formula & symmetry & method & direct absorption coefficient at 589 nm [per μm] & maximum theoretical PV efficiency for a 0.5-micrometer-thick absorber (direct absorption only) [%] \\
\hline
Ag3InZrTe4 (silver indium zirconium telluride) & P-43m & r2SCAN+rVV10 shifted to the HSE06 gap & 3.9 & 23.3 \\
half-Heusler NbRhSn & - & r2SCAN shifted to the HSE06 gap & 20 & 25.1 \\
Cs2PbGeCl6 & Fm-3m & r2SCAN+rVV10 shifted to the HSE06 gap & 2.9 & 22.7 \\
Fe2HfGe (iron hafnium germanide) & Fm-3m & r2SCAN shifted to the HSE06 gap & 9.0 & 9.6 \\
Rb2TiI6 (rubidium titanium iodide) & Fm-3m & r2SCAN+rVV10 shifted to the HSE06 gap & 8.9 & 24.4 \\
Fr2KRuF6 & Fm-3m & r2SCAN shifted to the HSE06 gap & 0.00 & 0.1 \\
pyrite-type MgTe2 & Pa-3 & r2SCAN+rVV10 shifted to the HSE06 gap & 0.010 & 12.0 \\
Zn3MnTe4 (zinc manganese telluride) & P-43m & r2SCAN+rVV10 shifted to the HSE06 gap & 0.00 & 13.2 \\
Cu3MgScSe4 & P-43m & r2SCAN shifted to the HSE06 gap & 0.00 & 13.5 \\